At the r2SCAN level, LaBN2 (space group P-1) shows a m*_DOS (electrons) of 2.3 m_e, an electron effective density of states (Nc) at 300 K of 8.6e+19 cm^-3, an energy separation to the next conduction band of 0.32 eV, a hole mass of 1.8 m_e, a valence-band density-of-states effective mass of 2.7 m_e and an effective density of states in the valence band at 300 K of 1.1e+20 cm^-3.